formula & symmetry & functional & remark & result \\
\hline
FrCrN2 & Fd-3m & r2SCAN & - & mean-field ordering temperature 1590 K; Curie–Weiss temperature 1590 K \\
Ba4Bi3FeO12 & Im-3m & r2SCAN & - & mean-field ordering temperature 328 K; Curie–Weiss temperature 328 K; magnon bandwidth 92 meV \\
VCu2 & P6/mmm & r2SCAN & The state that began with all its spins parallel has lost its moments, and lies 60 meV per spin above this order in r2SCAN, which is far less than parallel spins do in the model. So its spins don't follow the model, and none of these values can be relied on & mean-field ordering temperature 1040 K; Curie–Weiss temperature -1620 K; magnon bandwidth 571 meV \\
RbMnICl2 & P21/m & r2SCAN+U+rVV10 & - & mean-field ordering temperature 45 K; Curie–Weiss temperature -47 K; magnon bandwidth 4.8 meV \\
La2MgMnO6 & C2/m & r2SCAN+U & - & mean-field ordering temperature 12 K; Curie–Weiss temperature -20 K \\
Hf4Fe2In5 & P2/m & r2SCAN & - & mean-field ordering temperature 630 K; Curie–Weiss temperature 630 K; magnon bandwidth 718 meV \\
Cu3O3F & P-1 & r2SCAN & - & mean-field ordering temperature 159 K; Curie–Weiss temperature -133 K \\
CoRuZnSn & F-43m & r2SCAN & - & mean-field ordering temperature 425 K; Curie–Weiss temperature -419 K; magnon bandwidth 330 meV; maximum spin-wave velocity 180 km/s \\
Sr2CaBiO6 & C2/m & r2SCAN & - & mean-field ordering temperature 143 K; Curie–Weiss temperature 143 K; magnon bandwidth 241 meV \\
K2MnV4O12 & P21/c & r2SCAN+U & - & mean-field ordering temperature 9.6 K; Curie–Weiss temperature 9.6 K \\